At the r2SCAN+rVV10 level, the ZnPS3/HfS2 vdW heterojunction shows an interlayer binding energy per unit area of 13.9 meV/Å^2, an interlayer distance d of 3.42 angstrom and a potential step due to the interface dipole of -0.0559 eV.

At the DFT (r2SCAN) level, Ti6Pd5Sb (space group Cmmm) shows an antimony 5p occupation number per atom of 3.7 and a barycentre of the filled part of the Sb 5p band referenced to the Fermi energy of -4.30 eV.

At the PET-OMat-S (machine-learned potential) level, BaGd2Se3 (space group C2/m) shows a formation energy of -1.89 eV/atom.

According to DFT (r2SCAN), ScTiGe (space group P-62m) has a magnitude of the Ti quadrupole coupling constant of 9.94 MHz and a highest zero-field quadrupole resonance frequency of the Ti nuclei of 2.13 MHz.

At the r2SCAN+U level, CaNi2F6 (space group P-31m) shows a B/G of 2.54, a longitudinal elastic wave velocity (v_l) of 5.82 km s⁻¹, a transverse speed of sound of 2.96 km s⁻¹, an average sound velocity of 3.31 km s⁻¹, a Debye temperature of 423 K and a minimum phonon thermal conductivity of 1.2 W/m·K.

At the r2SCAN with HSE06 band edges level, As at the Si position in high-barium disilicate (8f (0.07, 0.11, 0.77), growth conditions giving the lowest defect formation energy) (remark: further charges may be stable) shows an energy of formation for net charge +1 with the electron chemical potential at the VBM of -1.70 eV, an energy of formation for net charge 0 with the electron chemical potential at the VBM of 2.09 eV, an energy of formation for net charge -1 with the electron chemical potential at the VBM of 5.46 eV, an energy of formation for net charge -2 with the electron chemical potential at the VBM of 11.73 eV and an energy of formation for net charge -3 with the electron chemical potential at the VBM of 17.87 eV.

According to hybrid DFT (HSE06), Zr2PdMn3Al2 (space group P3m1) (biaxial ε_∥ = +1.6%, (10-10) plane) has a net magnetic moment μ of 1.29 μB per atom.

At the DFT (r2SCAN) level, La5IrSn2 (space group Pbam) shows a density of states at the Fermi energy of 0.88 per eV per atom.

According to DFT (r2SCAN), a film of crystalline ReTa on a-ZrO2, with 4.5 interfacial O atoms per nm² (remark: a learned potential made the glass) has a work function of the separated electrode of 5.019 eV and an unrelaxed W_sep of 3.812 J/m2.

According to DFT (r2SCAN), the Pd–ZnO(10-10) interface has a γ_int of 1.45 J/m2.

At the DFT (r2SCAN) level, Ca2CuIn6Sn2 (space group P4/mmm) shows an unscreened Drude plasma energy of 6.01 eV, a lowest plasmon excitation energy of 11.86 eV, a quasi-static Q_LSPR (−ε_1/ε_2) at 633 nm of 0.87, a solar-weighted absorptance of an optically thick sample of 22 %, a T_lum (film thickness 10 nm) of 17 % and a hyperbolic bandwidth of 0.00 eV.

According to r2SCAN with spin–orbit coupling, Li3LaP2 (space group P-3m1) has a SOC-induced split-off energy of the valence band of 0.068 eV, a VB spin splitting of 0.00 meV, a spin-splitting parameter α of the valence band of 0.00 eV Å, an energy separation of the spin-split conduction bands of 0.00 meV and a CB spin-splitting coefficient α of 0.00 eV Å.

According to DFT (r2SCAN), SrCo2P2N (space group I4/mmm) has an unscreened Drude plasma energy of 3.30 eV, an unscreened plasma energy (minimum over polarisation directions) of 2.98 eV, a lowest plasmon excitation energy of 17.64 eV, a solar-weighted absorptance of an optically thick sample of 58 %, a T_lum (film thickness 10 nm) of 52 % and a hyperbolic bandwidth of 0.00 eV.

According to DFT (r2SCAN), ScRuGa (space group P-62m) has a real dielectric function ε_1(633 nm) of 10 and an imaginary part of the dielectric function at 633 nm of 24.

According to DFT (r2SCAN), YNiAl (space group P-62m) has a superconducting gap Δ of 0.26 meV, a relative width of the superconducting gap distribution of 35 %, a London penetration depth λ_L of 60 nm, a ξ of 200 nm, a phonon-enhanced Sommerfeld coefficient of 8.5 mJ/(K² mol of formula units) and a Fermi-level density of states g(E_F) summed over spin of 0.78 per eV per atom.

At the r2SCAN+rVV10 level, Ba2Mn2Bi2O (space group P63/mmc) (T/K = 300) shows a frequency below which phonons contribute 50% of κ_L of 44 1/cm and a frequency below which phonons contribute 90% of κ_L of 69 1/cm.